Computed values

According to DFT-r2SCAN, CaZrN2 (R-3m) has a large-polaron mass m_pol (holes) of 0.619 m_0, a dimensionless Fröhlich parameter α (electrons) of 0.86, a Fröhlich polaron binding energy for electrons of 61.3 meV, a Fröhlich hole–LO-phonon coupling constant α of 1.03, an Eb of the large hole polaron of 73.9 meV and a mean LO-phonon energy ELO of 71 meV.